1. MnIrGe<sub>2</sub> in C2/m: r2SCAN net magnetic moment 0.0 μB/atom
2. scandium(III) telluride in P2<sub>1</sub>/m: HSE06+SOC undoped Seebeck coefficient (300 K) 256 μV/K, undoped Seebeck coefficient (600 K) 122 μV/K, undoped Seebeck coefficient (900 K) 87 μV/K